Computed values

Formula	Symmetry	Method	N(E_F) [per eV per atom]
ScRh3In2	Cmmm	r2SCAN	0.29
MgZr4Rh5	P4/mmm	r2SCAN	0.70